Simulation summary

Q: What does r²SCAN+U give for SrMn(PO₄)₂ in C2/m?
A: The m*h,b is 1.4 m_e, the m* of holes at 33° from the c-axis is 2.2 m_e and the hole mass 33° off the bc-plane normal is 19 m_e.

Q: What does r²SCAN+U+rVV10 give for Cs3MnI5 in I4/mcm?
A: The rms displacement of Cs along c at 298 K is 0.204 angstrom, the 298 K rms displacement ⟨u_⊥c²⟩^(1/2) of cesium atoms is 0.184 angstrom, the rms displacement of Mn along c at 298 K is 0.150 angstrom, the 298 K rms displacement ⟨u_⊥c²⟩^(1/2) of manganese atoms is 0.183 angstrom, the rms displacement of I along c at 298 K is 0.194 angstrom and the 298 K rms displacement ⟨u_⊥c²⟩^(1/2) of iodine atoms is 0.199 angstrom.

Q: What does PBEsol give for Ba₃MoO₆ in C2/m?
A: The mean atomic volume is 16.5 A^3/atom.

Task: estimate the r2SCAN result for double perovskite Sr₂YOsO₆(10-1) (O-terminated, with O and O beneath).
Answer: shift of the outer O atoms toward the vacuum, relative to the slab midplane -0.35 angstrom